Simulation summary

| compound | space group | system | functional | result |
|---|---|---|---|---|
| Sc2RuAl3 | R-3m | - | DFT-r2SCAN | interband ε2 at 3 eV 11; interband ε2 at 5 eV 7.9 |
| Hf2Pd3In | Cmmm | - | DFT-r2SCAN | width of the energy range where the principal components of Re ε differ in sign 0.00 eV; average interband ε₂ between 800 and 2500 nm 38 |
| PdSnI4 | C2/c | Sn-119 Mossbauer data | r²SCAN+rVV10 | Sn isomer shift δ (vs. CaSnO3 or SnO2) 3.86 mm/s; quadrupolar splitting for Sn -0.39 mm/s; Vzz at the Sn nucleus 4.60 ×10²¹ V/m²; ηQ(Sn) 0.42 |
| W2C | Pbcn | - | DFT-r2SCAN | 400–700 nm absorption cross section per volume of a sphere in water in the small-particle limit 13 μm²/μm³; 700–1350 nm absorption cross section per volume of a sphere in water in the small-particle limit 3.9 μm²/μm³ |